DFT results

Crystal  Symmetry  Functional  Result
Rb4InBr5  I4  r2SCAN + spin-orbit coupling  SOC-induced valence-band spin splitting 0.00 meV; magnitude of the conduction-band spin splitting 9 meV; spin-splitting parameter α of the conduction band 0.05 eV Å
C22H26CdCl2N6O12  P-1  r2SCAN + spin-orbit coupling  SOC-induced valence-band spin splitting 0.00 meV; α (VB spin splitting) 0.00 eV Å; magnitude of the conduction-band spin splitting 0.00 meV; spin-splitting parameter α of the conduction band 0.00 eV Å
RbIn3S5  P2/m  r2SCAN + spin-orbit coupling  SOC-induced valence-band spin splitting 0.00 meV; α (VB spin splitting) 0.00 eV Å; magnitude of the conduction-band spin splitting 0.00 meV; spin-splitting parameter α of the conduction band 0.00 eV Å
Pb3Mg3(TeO6)(PO4)2  P321  r2SCAN + spin-orbit coupling  SOC-induced valence-band spin splitting 24 meV; magnitude of the conduction-band spin splitting 2 meV; spin-splitting parameter α of the conduction band 0.12 eV Å
AgCuZrSe3  P21/m  r2SCAN + spin-orbit coupling  SOC-induced valence-band spin splitting 0.00 meV; α (VB spin splitting) 0.00 eV Å; magnitude of the conduction-band spin splitting 0.00 meV; spin-splitting parameter α of the conduction band 0.00 eV Å
orthorhombic acetic acid (C2H4O2)  -  r2SCAN + spin-orbit coupling  SOC-induced valence-band spin splitting 0.00 meV; magnitude of the conduction-band spin splitting 0.00 meV
CaC2  C2/m  r2SCAN + spin-orbit coupling  SOC-induced valence-band spin splitting 0.00 meV; α (VB spin splitting) 0.00 eV Å; magnitude of the conduction-band spin splitting 0.00 meV; spin-splitting parameter α of the conduction band 0.00 eV Å
HfF4  I41/amd  r2SCAN + spin-orbit coupling  SOC-induced valence-band spin splitting 0.00 meV; α (VB spin splitting) 0.00 eV Å; magnitude of the conduction-band spin splitting 0.00 meV; spin-splitting parameter α of the conduction band 0.00 eV Å
MgZrN2  R-3m  r2SCAN + spin-orbit coupling  SOC-induced valence-band spin splitting 0.00 meV; α (VB spin splitting) 0.00 eV Å; magnitude of the conduction-band spin splitting 0.00 meV; spin-splitting parameter α of the conduction band 0.00 eV Å
Na4BaBr6  Cmcm  r2SCAN + spin-orbit coupling  SOC-induced valence-band spin splitting 0.00 meV; α (VB spin splitting) 0.00 eV Å; magnitude of the conduction-band spin splitting 0.00 meV; spin-splitting parameter α of the conduction band 0.00 eV Å
PdTeIBr  P-1  r2SCAN + spin-orbit coupling  SOC-induced valence-band spin splitting 0.00 meV; α (VB spin splitting) 0.00 eV Å; magnitude of the conduction-band spin splitting 0.00 meV; spin-splitting parameter α of the conduction band 0.00 eV Å
KSnH3  P21/m  r2SCAN + spin-orbit coupling  SOC-induced valence-band spin splitting 0.00 meV; α (VB spin splitting) 0.00 eV Å; magnitude of the conduction-band spin splitting 0.00 meV; spin-splitting parameter α of the conduction band 0.00 eV Å